Computed values

compound	symmetry	method	result
Ti3O5	Cmc21	r²SCAN+U	m_h* along a 2.4 m₀; hole eff. mass (c direction) 8.7 m₀
ordered Ga0.5Al0.5F2	C2/m	r²SCAN+rVV10	hole effective mass at 2° from the a axis 2.5 m₀; hole effective mass along the b axis 4.3 m₀
Ag2Na3KP2	Pm	r2SCAN	hole effective mass along the b axis 0.61 m₀; hole effective mass at 12 degrees from the crystallographic c direction 1.2 m₀; hole effective mass at 12° from the normal to the bc plane 2.2 m₀
HgPrRbTe3	Cmcm	r²SCAN+rVV10	m_h* along a 0.19 m₀; hole effective mass along the b axis 1.4 m₀; hole eff. mass (c direction) 1.5 m₀
C2H8N10O4	P21/c	r²SCAN+rVV10	hole effective mass along a direction 12° from [101] 8.0 m₀; hole effective mass along the b axis 16 m₀; hole effective mass along a direction 4° from [10−1] 23 m₀
Th2NaP3	Immm	r²SCAN+rVV10	hole effective mass along the b axis 0.39 m₀; hole eff. mass (c direction) 0.63 m₀; m_h* along a 0.94 m₀
TaO2At	Cmcm	r²SCAN+rVV10	m_h* along a 0.31 m₀; hole eff. mass (c direction) 0.90 m₀; hole effective mass along the b axis 1.6 m₀
IrNiLiF6	P42nm	r²SCAN+U	hole effective mass in the ab plane 13 m₀; hole eff. mass (c direction) 32 m₀
La2MnSnO6	R-3	r²SCAN+U	hole effective mass in the ab plane 1.5 m₀; hole eff. mass (c direction) 1.4 m₀
Cs2GeF4	P21/m	r2SCAN	hole effective mass along a direction 16° from [10−1] 9.0 m₀; hole effective mass along the b axis 15 m₀; [101] hole mass 17 m₀
C12H11BrO2	P21	r²SCAN+rVV10	hole effective mass along the b axis 2.1 m₀; hole effective mass along a direction 26° from [101] 14 m₀
GaLiI3	P21/m	r²SCAN+rVV10	hole effective mass along a direction 12° from [10−1] 1.6 m₀; hole effective mass along a direction 21° from [101] 3.5 m₀; hole effective mass along the b axis 4.5 m₀